Computed values

According to r2SCAN, MgAg2In in P6_3/mmc, no. 194 has a volume of the unit cell of 157.4 Å³ and a number of atoms in the cell of 8.
At the LDA level, beta-quartz silica shows a volume of the unit cell (9 atoms) of 120.8 Å³ and a volume per atom of 13.42 Å³.